Calculated properties

r²SCAN+rVV10 run on MgO in P63/mmc finished: formation energy = -2.98 eV/atom; vs measured: MgO (Fm-3m): formation enthalpy = -601 kJ/mol (298 K)
HSE06 run on MoB2 in Pmmn finished: formation energy = -0.37 eV/atom; vs measured: MoB2 (hexagonal, P6/mmm): formation enthalpy = -96.2 kJ/mol, or -0.332 eV/atom (298 K)